Simulation summary

KNa4CuO2Te (space group P4/mmm, No. 123); r2SCAN; number of electrons in occupied 5s states per Te atom: 1.8; VBM-referenced center of mass of the occupied Te 5s partial DOS: -9.64 eV; number of electrons in occupied 5p states per Te atom: 5.3; VBM-referenced center of mass of the occupied Te 5p partial DOS: -1.21 eV